RuCuAl4 in P4/mmm by GGA-PBEsol -> unit cell volume 98.22 Å³, number of atoms in the cell 6
BaS2 in I4/mmm by r²SCAN -> unit cell volume (6 atoms) 173.5 Å³
Pb$_{3}$ZnS$_{3}$Se in Pm by PET-MAD-S 1.6+D3(BJ) (machine-learned potential) -> unit cell volume 242.5 Å³, number of atoms in the cell 8, volume per atom 30.31 Å³
CsLaCu2S4 in Pc by r²SCAN -> unit cell volume (16 atoms) 370.6 Å³
La$_{2}$AgGa$_{10}$ in C2/m by PET-OMAD-S (machine-learned potential) -> unit cell volume (Z = 2) 519.8 Å³
TiMnSb in F-43m by r²SCAN -> unit cell volume (Z = 4) 237.4 Å³, volume per atom 19.78 Å³
AgGaGeS4 in P1 by r²SCAN -> unit cell volume 483.0 Å³, number of formula units Z 3, volume per atom 23.00 Å³
Bi$_{2}$In$_{2}$S$_{3}$O$_{3}$ in P1 by r²SCAN -> unit cell volume (Z = 1) 206.7 Å³, volume per atom 20.67 Å³
GaTi$_{3}$N$_{4}$ in R3m by r²SCAN -> unit cell volume (hexagonal axes) 241.4 Å³, number of formula units Z 3, volume per atom 10.06 Å³
HfSi$_{4}$C$_{5}$ in I-4 by PET-MAD-S 1.6 (machine-learned potential) -> unit cell volume 225.5 Å³, number of atoms in the cell 20
AlZr$_{2}$Se$_{6}$ in R-3m by r2SCAN+rVV10 -> unit cell volume (hexagonal axes) 675.0 Å³, number of formula units Z 3
NiAs-type PtBi by r²SCAN -> unit cell volume 92.04 Å³, number of atoms in the cell 4, volume per atom 23.01 Å³
Ga3Al2N2Sb3 in I-4m2 by r²SCAN -> unit cell volume 403.5 Å³, number of formula units Z 2
RbScS$_{2}$ in R-3m by r2SCAN+rVV10 -> unit cell volume (hexagonal axes, Z = 3) 288.1 Å³
Zr$_{4}$Fe$_{2}$As$_{3}$ in Amm2 by r²SCAN -> unit cell volume 311.9 Å³, number of atoms in the cell 18
Si(BO$_{3}$)Cl in R3 by optB86b-vdW -> unit cell volume (hexagonal axes) 310.7 Å³, number of formula units Z 3